Simulation summary

r²SCAN+rVV10 gives R-3m Sb2Te3(0001) on P-3m1 SrZn2As2(0001) a work of separation of 0.488 J/m², a shortest distance across of 2.85 Å and an interface dipole of -0.555 eV.
r²SCAN+rVV10 predicts that orthorhombic Nb5B6(010)/bcc Mo(100) has a work of separation of 7.45 J/m², a shortest distance across of 2.55 Å and a contact potential of 0.362 eV.
r²SCAN+rVV10 predicts that hexagonal TaS2(0001)/hexagonal ZrB2(0001), lattice match 4 has a work of separation of 3.32 J/m², a shortest distance across of 2.47 Å and a contact potential of 1.39 eV.
r²SCAN+rVV10 gives D03 Fe3Si(110)/hexagonal PtSb(10-10) a work of separation of 2.29 J/m², a shortest distance across of 2.38 Å and a contact potential of 0.11 eV.
r²SCAN+rVV10 gives hexagonal C(0001)/cubic TiW(111) [bcc (111)] a work of separation of 1.93 J/m², a shortest distance across of 2.18 Å and a contact potential of 1.09 eV.
r²SCAN+rVV10 predicts that cubic MgS(100)/orthorhombic AlGaN2(100) [wurtzite (11-20)] has a work of separation of 2.47 J/m², a shortest distance across of 2.07 Å and an interface dipole of -0.703 eV.
r²SCAN+rVV10 predicts that bcc Mo(110)/hcp Er(0001) has a work of separation of 3.66 J/m², a shortest distance across of 2.78 Å and a contact potential of 1.32 eV.
r²SCAN+rVV10 gives body-centered tetragonal In(101)/MAX-phase Zr2InN(0001), lattice match 2 a work of separation of 3.24 J/m², a shortest distance across of 3.07 Å and a contact potential of -0.591 eV.
r²SCAN+rVV10 predicts that cubic LuPd(100)/orthorhombic Ba5Sb4(001) (remark: this method failed a lab check: work of separation) has a work of separation of 1.26 J/m².
r²SCAN+rVV10 gives rhombohedral BaTiO3(11-20)/pyrochlore Gd2Ti2O7(110) a work of separation of 1.33 J/m², a shortest distance across of 1.81 Å and an interface dipole of 0.31 eV.
r²SCAN+rVV10 predicts that AlB2-type YSi2(10-11)/α-SrTa2O6(100) (remark: this method failed a lab check: work of separation) has a work of separation of 0.93 J/m².
r²SCAN+rVV10 gives tetragonal InPS4(100)/rock-salt MgO(100) a work of separation of 0.229 J/m², a shortest distance across of 2.83 Å and an interface dipole of 0.0781 eV.
r²SCAN+rVV10 predicts that R-3m CdCN2(01-12) on P-3m1 Ge2Sb2Te5(0001) has a work of separation of 0.41 J/m², a shortest distance across of 3.12 Å and an interface dipole of 0.20 eV.
r²SCAN+rVV10 predicts that F-43m AlP(110) on R-3m RbNdS2(10-11) has a work of separation of 0.530 J/m², a shortest distance across of 2.32 Å and an interface dipole of 2.21 eV.
r²SCAN+rVV10 gives rhombohedral RbLaO2(0001)/hexagonal BN(0001) a work of separation of 0.183 J/m², a shortest distance across of 3.41 Å and an interface dipole of -0.0987 eV.
r²SCAN+rVV10 gives trigonal GaAsO4(01-12)/ferroelectric orthorhombic ZrO2(110) a work of separation of 1.56 J/m² and a shortest distance across of 1.68 Å.